Simulation summary

r2SCAN+rVV10 predicts that Ta2Sb5S12 (C2/m) has a bulk modulus of 30 GPa.
r2SCAN+rVV10 gives monoclinic Sr2Se3 (C2/c, #15) a bulk modulus of 42 GPa.
r2SCAN gives Ti4Ru3Pd (Pmmm) a bulk modulus of 210 GPa.
r2SCAN+rVV10 predicts that hexagonal SrPd5 (P6/mmm, #191) has a bulk modulus of 128 GPa.